First-principles data

Cs₂P₂Tc (Ibam, #72)
functional: r2SCAN+rVV10
electric field gradient (EFG) Vzz at cesium nuclei: -8.33 ×10²¹ V/m²
EFG asymmetry parameter η at the Cs site: 0.21
absolute value of eQV_zz/h at the cesium nucleus: 0.691 MHz
highest pure quadrupole resonance frequency of cesium: 0.147 MHz
electric field gradient (EFG) Vzz at technetium nuclei: -7.39 ×10²¹ V/m²
EFG asymmetry parameter η at the Tc site: 0.20

F₄SrZn (Cmc2₁, #36)
functional: r2SCAN
frequency of the highest polar LO mode: 506 cm⁻¹

spinel CuInS₄Sn (Imma, #74)
functional: r2SCAN + spin-orbit coupling
remark: The undoped crystal's own electrons and holes change the coefficient by 10 μV/K or more up to 10¹⁸ per cm³ at 600 K and up to 10¹⁹ at 900 K, and the second set's often at heavier doping and lower temperature too. Those values, of which some even have their sign reversed, hang on the gap, and on giving electrons and holes the same relaxation time. r2SCAN usually makes a gap too narrow. HSE06 gives these bands a gap of 1.32 eV
σaa/τ at zero doping and T = 600 K: 0.013 ×10¹⁸ per Ω m s
σaa/τ at zero doping and T = 900 K: 0.24 ×10¹⁸ per Ω m s
relaxation-time-normalized electrical conductivity of the undoped crystal parallel to the b axis at 600 K: 0.016 ×10¹⁸ per Ω m s
relaxation-time-normalized electrical conductivity of the undoped crystal parallel to the b axis at 900 K: 0.27 ×10¹⁸ per Ω m s
σcc/τ at zero doping and T = 600 K: 0.015 ×10¹⁸ per Ω m s
σcc/τ at zero doping and T = 900 K: 0.27 ×10¹⁸ per Ω m s

Pd₃SiY₄ (Pmm2, #25)
functional: r2SCAN
yttrium 4d density of states at the Fermi energy per eV per yttrium atom: 0.81
palladium 4d density of states at the Fermi energy per eV per palladium atom: 0.11
silicon 3p density of states at the Fermi energy per eV per silicon atom: 0.47

a-Si₄₅C₁₆N₃₉ (at.%, mass density 2.666 g cm⁻³)
functional: r2SCAN+rVV10
remark: a learned potential made the glass
P: -9.2 GPa

PbSe (lead selenide) (Cm, #8)
functional: r2SCAN+rVV10
gravimetric heat capacity at constant volume (298 K): 0.171 J/g·K

CaCoF₆ (R-3, #148), at 300 kelvin
functional: r2SCAN+U
lattice contribution to the thermal conductivity along a within one grain of size 100 nm: 1.3 W m-1 K-1
intragrain lattice thermal conductivity along b for a grain size of 100 nm: 1.3 W m-1 K-1
lattice contribution to the thermal conductivity along c within one grain of size 100 nm: 1.9 W m-1 K-1

LiAc2Pt4Si3 (P-4m2)
functional: r2SCAN
interband ε2 at 0.5 eV: 64
interband ε2 at 0.75 eV: 51
interband ε2 at 1 eV: 30
interband ε2 at 1.25 eV: 22
interband ε2 at 1.5 eV: 18
interband ε2 at 2 eV: 13

N₈Si₆Sr (Imm2, #44)
functional: r2SCAN
magnetization M: 0.0 μ_B/atom

CoNNb₃ (Cmcm, #63)
functional: r2SCAN
maximum spin moment within an atomic sphere: 1.46 Bohr magnetons

C₃Nb₂Sc₄Si₃ (C2/c, #15)
functional: r2SCAN
plasma energy: 2.65 eV
root-mean-square Fermi velocity: 3.24 ×10⁵ m/s
λ × ρ0: 23.9 ×10⁻¹⁶ Ω m²
minimum plasma frequency: 1.55 eV
maximum Drude plasma frequency: 3.27 eV
ρ0λ along the best axis: 16.4 ×10⁻¹⁶ Ω m²

Ga₂RaSe₆Si (P1, #1), neutral vacancy on the selenium sublattice (V(Se)) (site 2 of 6), 30-atom supercell, referenced to the pure elements
functional: PBEsol
E_form: 2.1 eV